orthorhombic BaAu2Te2 (space group Pnma)
functional: r2SCAN+rVV10
effective electron mass in the c direction: 0.12 m₀
electron effective mass along b: 0.14 m₀
m_e*[100]: 0.42 m₀

Cs3AgMn2Br8 (space group P-3m1)
functional: r2SCAN+U+rVV10
electron effective mass in the ab plane: 0.47 m₀
effective electron mass in the c direction: 0.63 m₀

triclinic C9H12Cl2CuN4 (space group P-1)
functional: r2SCAN+rVV10
effective mass m_n* for electrons 3° away from [01−1]: 15 m₀

monoclinic Na3TmI6 (space group C2)
functional: r2SCAN+rVV10
electron eff. mass (14° off the (100) normal): 1.1 m₀
effective mass of electrons in the plane perpendicular to that direction: 1.4 m₀

monoclinic AgSnO(AsO4) (space group C2/c)
functional: r2SCAN meta-GGA
electron effective mass along b: 0.29 m₀
electron effective mass along a direction 4° from the reciprocal axis c*: 0.32 m₀
conduction-band effective mass at 4° from the a axis: 0.37 m₀

orthorhombic CsRb2PbBr5 (space group Immm)
functional: r2SCAN+rVV10
m_e*[100]: 0.099 m₀
electron effective mass along b: 3.7 m₀

triclinic C7H11NOS (space group P-1)
functional: r2SCAN+rVV10
conduction-band effective mass at 16° from the a axis: 1.8 m₀
effective electron mass at 18° to the b* axis: 3.9 m₀
electron effective mass along a direction 5° from the reciprocal axis c*: 23 m₀

Ca2LaSbO6 (space group P21/c)
functional: r2SCAN meta-GGA
electron effective mass along a direction 10° from the reciprocal axis c*: 0.75 m₀
electron effective mass along b: 0.92 m₀
conduction-band effective mass at 10° from the a axis: 1.2 m₀

orthorhombic Cs2TiTeSe2 (space group Cmcm)
functional: r2SCAN+rVV10
effective electron mass in the c direction: 0.33 m₀
electron effective mass along b: 21 m₀
m_e*[100]: 29 m₀

monoclinic arsenic pentasulfide (space group C2/c)
functional: r2SCAN+rVV10
electron mass 7° off the c-axis: 0.55 m₀
electron eff. mass (7° off the (100) normal): 2.9 m₀
electron effective mass along b: 4.0 m₀

tetragonal La2ZnTi2O8 (space group P-4m2)
functional: r2SCAN meta-GGA
electron effective mass in the ab plane: 0.63 m₀

orthorhombic C10H8CdN6S2 (space group Cmce)
functional: r2SCAN+rVV10
m_e*[100]: 1.2 m₀
effective electron mass in the c direction: 3.3 m₀
electron effective mass along b: 45 m₀

trigonal Rb3La(PO4)2 (space group P-3m1)
functional: r2SCAN meta-GGA
effective electron mass in the c direction: 41 m₀

K3CaHg2F9 (space group P-3m1)
functional: r2SCAN meta-GGA
electron effective mass in the ab plane: 0.52 m₀
effective electron mass in the c direction: 0.75 m₀

tetragonal LiCuTe (space group P4/nmm)
functional: r2SCAN meta-GGA
electron effective mass in the ab plane: 0.29 m₀
effective electron mass in the c direction: 0.28 m₀

Ag2CuAlF6 (space group C2/m)
functional: r2SCAN meta-GGA
electron eff. mass (2° off the (100) normal): 0.58 m₀
electron effective mass along b: 1.3 m₀
electron mass 2° off the c-axis: 2.7 m₀

C19H16N2O (space group P-1)
functional: r2SCAN+rVV10
electron eff. mass (16° off the (100) normal): 5.1 m₀
effective electron mass at 12° to the b* axis: 17 m₀
electron mass 18° off the c-axis: 20 m₀

Al3CrO6 (space group Pc)
functional: r2SCAN+U
effective electron mass in the c direction: 1.4 m₀

Tl2TeS8 (space group P-1)
functional: r2SCAN+rVV10
effective mass m_n* for electrons 17° away from [011]: 0.58 m₀
effective mass m_n* for electrons 21° away from [11−1]: 1.5 m₀
conduction-band effective mass at 21° from the a axis: 2.4 m₀

triclinic K8ThMo6O24 (space group P-1)
functional: r2SCAN meta-GGA
conduction-band effective mass at 11° from the a axis: 17 m₀
effective electron mass at 20° to the b* axis: 33 m₀

trigonal RbNiRhCl6 (space group P312)
functional: r2SCAN+U+rVV10
electron effective mass in the ab plane: 11 m₀
effective electron mass in the c direction: 10 m₀

TlAcOBr2 (space group P4/nmm)
functional: r2SCAN+rVV10
electron effective mass in the ab plane: 0.43 m₀
effective electron mass in the c direction: 0.35 m₀

triclinic C20H26N4 (space group P-1)
functional: r2SCAN+rVV10
conduction-band effective mass at 9° from the a axis: 1.5 m₀
effective mass m_n* for electrons 19° away from [1−1−1]: 8.2 m₀
effective mass m_n* for electrons 13° away from [1−11]: 13 m₀

orthorhombic Ni2PdO4 (space group Cmmm)
functional: r2SCAN+U
electron effective mass along b: 0.66 m₀
m_e*[100]: 0.86 m₀
effective electron mass in the c direction: 1.1 m₀